Computed values

compound	symmetry	functional	result
platinum (Pt)	Fm-3m, #225	DFT (PBE)	unit-cell volume (4 atoms) 62.41 Å³
AgBa2InO4	P4/mmm, #123	r2SCAN meta-GGA	cell volume (8 atoms) 148.7 Å³
MgLaCu2	Fm-3m	r2SCAN meta-GGA	cell volume V 325.0 Å³; number of atoms in the cell 16
Al8EuSr	Cmmm, #65	PET-OMat-S (machine-learned potential)	unit-cell volume (20 atoms) 436.3 Å³; volume per atom 21.81 Å³
SSeTeZn3	Cc, #9	DFT (PBEsol)	cell volume 550.0 Å³; number of formula units Z 4
CdHg3O4	Pm-3m, #221	rMS-RPBEl	unit cell volume 116.5 Å³; number of formula units Z 1; volume per atom 14.56 Å³
Ag5Ti2	I4/mmm, #139	r2SCAN meta-GGA	cell volume 240.7 Å³; number of formula units Z 2
CeK2ScTe4	P2/m, #10	r²SCAN+rVV10	unit-cell volume (Z = 1) 279.5 Å³